{"formula": "SrRh2Zn5", "sg": "Immm, no. 71", "xc": "DFT (r2SCAN)", "ΔE_hull [meV atom⁻¹]": 73, "E_coh [eV per atom]": 2.83, "DOS at the Fermi level [per eV per atom]": 0.36, "unrenormalised electronic heat capacity coefficient [mJ/(mol K²)]": 6.80, "mass per unit volume [g/cm^3]": 6.91}
{"formula": "TiTaFePt", "sg": "F-43m, no. 216", "case": "same cell size and shape as TiTaFeCo", "xc": "PBEsol+DMFT", "γ_el [mJ/(mol K²)]": 29.432}
{"formula": "ZrTi7Au2Ag2", "sg": "I4mm, no. 107", "case": "+2.25% isotropic strain within the (001) plane", "xc": "PBEsol+DMFT", "γ_el [mJ/(mol K²)]": 13.43}
{"formula": "NbPd2Zn3", "sg": "P4mm", "xc": "PBEsol+DMFT", "γ_el [mJ/(mol K²)]": 8.022}
{"formula": "Bi2Cu5B4O14", "sg": "P-1, no. 2", "xc": "DFT (r2SCAN)", "vibrational entropy S_vib at T = 50 K [J/(mol K)]": 48, "vibrational entropy S_vib at T = 100 K [J/(mol K)]": 142, "vibrational entropy S_vib at T = 200 K [J/(mol K)]": 325, "vibrational entropy S_vib at T = 298 K [J/(mol K)]": 478, "vibrational entropy S_vib at T = 600 K [J/(mol K)]": 818, "vibrational entropy S_vib at T = 1000 K [J/(mol K)]": 1108}
{"formula": "TiMoGe2Si2", "sg": "F222", "xc": "PBEsol+DMFT", "γ_el [mJ/(mol K²)]": 5.736}
{"formula": "RbPtNp2S4", "sg": "Cmcm", "xc": "DFT (r2SCAN)", "ΔE_hull [meV atom⁻¹]": 67, "E_coh [eV per atom]": 5.04, "DOS at the Fermi level [per eV per atom]": 0.33, "unrenormalised electronic heat capacity coefficient [mJ/(mol K²)]": 6.24, "mass per unit volume [g/cm^3]": 7.45, "energy of formation including the spin-orbit interaction [eV per atom]": -1.617}
{"formula": "ZrGaNi6", "sg": "P4/mmm", "xc": "PBEsol+DMFT", "γ_el [mJ/(mol K²)]": 18.448}